Simulation summary

formula & symmetry & case & method & remark & result \\
\hline
NaFe2Cl8 & C2/m & - & r2SCAN+U+rVV10 & - & net moment 0.00 μB/atom \\
zincblende Si0.5Ge0.5 & - & O interstitial next to the F interstitial, ordered arrangement of the alloy atoms & HSE & shallow levels aren't counted & highest stable charge 1 e; lowest stable charge -1 e \\
orthorhombic HfMoN2 (100) surface & Pnma, No. 62 & t_film = 10.9 Å & HSE12s & doubtful: it includes the strain energy of another functional's geometry & surface energy 3.45 J/m2 \\
monoclinic ZnSiO3 pyroxene & - & O 1s, reference: IrO2, in space group 136 & r²SCAN & - & binding energy from the valence band top 529.20 eV; binding energy shift -0.80 eV; initial state part of the shift -3.39 eV; screening part of the shift 2.60 eV \\
AlB2-type YSi2(10-10)/monoclinic As2Se3(010) interface & - & - & r2SCAN+rVV10 & this method failed a lab check: work of separation & work of separation 0.37 J/m² \\
double perovskite NaLa2IrO6 (010) surface & - & O-terminated, with O and La beneath, from the bulk band edges & r²SCAN & - & surface ionization energy 4.54 eV \\
monoclinic MnV2O6 & - & 600 K & r2SCAN+U & - & frequency below which heat is carried in 100 nm grains (50%) 151 cm-1; frequency below which heat is carried in 100 nm grains (90%) 700 cm-1 \\
AgMg2GaS4 & I-42m & F on S's site & r2SCAN with HSE06 band edges & - & zero phonon line (hole capture at charge -1) 1.99 eV; relaxation energy (hole capture at charge -1) 0.78 eV; mean phonon energy (hole capture at charge -1) 24 meV; classical barrier to nonradiative capture (hole capture at charge -1) 0.47 eV; emission peak if radiative (hole capture at charge -1) 1.21 eV; emission width at 300 K (hole capture at charge -1) 0.49 eV \\
tetragonal MoPd12Au3 & P4/mmm, No. 123 & - & r²SCAN & - & nearest neighbours (Mo–Pd) 2.71 Å; nearest neighbours (Pd–Pd) 2.71 Å; nearest neighbours (Pd–Au) 2.79 Å \\
monoclinic Ba2SiAs2 & P2_1/c, No. 14 & - & r2SCAN+rVV10 & - & elastic constant (C44) 20.5 GPa; elastic constant (C55) 24.1 GPa; elastic constant (C66) 30.8 GPa; elastic constant (C15) 6.6 GPa; elastic constant (C25) -7.3 GPa; elastic constant (C35) 8.9 GPa \\
monoclinic Sc2Pd5Au5 & C2/m, No. 12 & - & r²SCAN & - & plasma frequency 4.09 eV; rms Fermi velocity 5.93 ×10⁵ m/s; resistivity times mean free path 19.2 ×10⁻¹⁶ Ω m²; lowest plasma frequency 3.50 eV; highest plasma frequency 4.36 eV; resistivity times mean free path along best axis 16.9 ×10⁻¹⁶ Ω m² \\
rhombohedral GdHBr & R-3m, No. 166 & - & r2SCAN+rVV10 & - & net moment 0.00 μB/atom \\
orthorhombic NaBiCdO4 & Imma, No. 74 & - & r2SCAN + spin-orbit coupling & - & valence spin splitting 0.00 meV; valence spin splitting coefficient α 0.00 eV Å; conduction spin splitting 0.00 meV; conduction spin splitting coefficient α 0.00 eV Å \\
monoclinic Cs2Sn3I8 & C2/m, No. 12 & - & r2SCAN+rVV10 & - & theoretical band gap 2.54 eV \\
orthorhombic Bi24V2O41 & P222, No. 16 & In incorporated on the vanadium sublattice & the study of a defect (r2SCAN, along one configuration coordinate) & - & width of the defect's emission band at half its height, at 300 K 0.47 eV; defect's Huang-Rhys factor 13.6 \\
monoclinic Pt4S2SeOTe4 & Cm, No. 8 & - & rVV10 & - & bulk modulus 59 GPa \\
monoclinic La4Sb2PTe & P2/m, No. 10 & - & r2SCAN+rVV10 & - & elastic constant (C11) 109 GPa; elastic constant (C12) 33.3 GPa; elastic constant (C13) 47.8 GPa; elastic constant (C22) 109 GPa; elastic constant (C23) 48.1 GPa; elastic constant (C33) 94.9 GPa \\
hexagonal Sc2InO & P6_3/mmc, No. 194 & temperature: 300, mass of: O, mass: 45.0 & Boltzmann equation in r2SCAN, with O's mass set to 45 & without scattering by electrons; metallic, and in good metals electrons carry most of the heat; the lattice part leaves out scattering by electrons, so may be too high & mean lattice thermal conductivity at 300 K by the Boltzmann equation in r2SCAN, with one element's mass changed 9.37 W/(m K); lattice thermal conductivity in its best direction at 300 K by the Boltzmann equation in r2SCAN, with one element's mass changed 10.94 W/(m K); lattice thermal conductivity in its worst direction at 300 K by the Boltzmann equation in r2SCAN, with one element's mass changed 6.21 W/(m K); ratio of the best direction's lattice thermal conductivity to the worst's at 300 K by the Boltzmann equation in r2SCAN, with one element's mass changed 1.76; mean lattice thermal conductivity with one isotope of each element at 300 K by the Boltzmann equation in r2SCAN, with one element's mass changed 9.39 W/(m K); lattice thermal conductivity along a at 300 K by the Boltzmann equation in r2SCAN, with one element's mass changed 10.94 W/(m K) \\
hexagonal NbRhGa & P-6m2, No. 187 & - & r²SCAN & - & electrons per atom (filled shells, Nb 4d) 4.2; band centre from the Fermi level (filled shells, Nb 4d) -2.37 eV; electrons per atom (filled shells, Rh 4d) 8.2; band centre from the Fermi level (filled shells, Rh 4d) -2.89 eV; electrons per atom (filled shells, Ga 4s) 1.1; band centre from the Fermi level (filled shells, Ga 4s) -7.06 eV \\
rhombohedral TiSn3S7Se & R3m, No. 160 & I incorporated on the S sublattice (site 3 of 3), substitution level 1/14 & DFT-LDA & - & theoretical gap between filled and empty levels 0.000 eV \\
monoclinic Ba2Mg3Ag2 & C2/m, No. 12 & - & r²SCAN & - & resistivity times mean free path along worst axis 31.1 ×10⁻¹⁶ Ω m² \\
cubic Ca3Cr2Ti3O12 & Ia-3d, No. 230 & - & r2SCAN+U & - & mean Bader basin volume (Ca) 11.5 Å³; mean Bader basin volume (Cr) 7.7 Å³; mean Bader basin volume (Ti) 8.2 Å³; mean Bader basin volume (O) 13.9 Å³ \\
trigonal Mg5CdSSe5 & P31m, No. 157 & - & HLE17 & - & theoretical band gap 3.33 eV \\
monoclinic Bi2Sb4Se3Te6 & Cm, No. 8 & freestanding sheet, 1 ML & r2SCAN+D3(BJ) & - & cleavage energy 0.32 J/m2 \\